Computed values

- amorphous Sn38Zn36In26 oxide: r2SCAN+rVV10 (remark: a learned potential made the glass) ε∞ 4.39, εs 16.1
- amorphous Ge28Sb14Te34Se24: r2SCAN+rVV10 (remark: a learned potential made the glass) ε∞ 14.4, εs 31.1
- silicon calcium boron oxynitride glass (Si₀.₅Ca₀.₂₉B₀.₂₁O₁.₃₁₁N₀.₁₉₆): r2SCAN+rVV10 (remark: a learned potential made the glass) ε∞ 2.65, εs 7.45
- silicon boron barium oxynitride glass (Si₀.₆₆B₀.₂₇Ba₀.₀₇O₁.₃₂₈N₀.₃₁₁): r2SCAN+rVV10 (remark: a learned potential made the glass) ε∞ 2.49, εs 5.46
- zirconium lanthanum oxynitride glass (Zr₀.₉₂La₀.₀₈O₁.₆₂₇N₀.₂₂₂): r2SCAN+rVV10 (remark: a learned potential made the glass) ε∞ 5.19, εs 25.9
- amorphous In70Sn25Ge5 oxide: r2SCAN+rVV10 (remark: a learned potential made the glass) ε∞ 4.32, εs 15.5
- amorphous Al51Ca49 oxide: r2SCAN+rVV10 (remark: a learned potential made the glass) ε∞ 2.90, εs 10.0
- Se₀.₃₉Ge₀.₃₅Sb₀.₂₆ glass: r2SCAN+rVV10 (remark: a learned potential made the glass) ε∞ 15.8, εs 28.5
- Al₀.₆₄Sr₀.₂₂Hf₀.₀₇Si₀.₀₇O₁.₄₆ glass: r2SCAN+rVV10 (remark: a learned potential made the glass) ε∞ 2.85, εs 9.98
- Si₀.₄₄H₀.₃C₀.₁₉O₀.₀₇ glass (mass density 2.209 g cm⁻³): r2SCAN+rVV10 (remark: a learned potential made the glass) ε∞ 6.66, εs 9.40
- amorphous Si72Ca17Y11 oxynitride with 39% N: r2SCAN+rVV10 (remark: a learned potential made the glass) ε∞ 3.23, εs 9.01
- amorphous Si51C21N15H13 at 2.253 g/cm³: r2SCAN+rVV10 (remark: a learned potential made the glass) ε∞ 7.47, εs 11.3